Formula	Symmetry	System	Method	Average volume per atom [A^3/atom]
Hf5Al2C3	R-3m	-	vdW-DF-C09	15.6
As2 Ga4 In1 Sb3	R3m	uniaxially strained by -0.75% along [0001]	PET-OMat-S (machine-learned potential)	28.5
Ba3 O4 Sn1	Pmn2₁	-	r2SCAN meta-GGA	20.2
Ge2 Ni1 Pt1	Pm	+2.4% (100) biaxial strain	DFT (PBEsol)	15.0
Ag2 Al1 Cu1	P4mm	-	DFT-LDA	14.4
In2 Pd1 Si1 Sr1	I4mm	-	r2SCAN meta-GGA	23.0
Ge1 Rh1 Sc2 Si1	C2/m	-	r2SCAN meta-GGA	17.4
Hf3 S1 Te5	R3	-	rVV10	30.3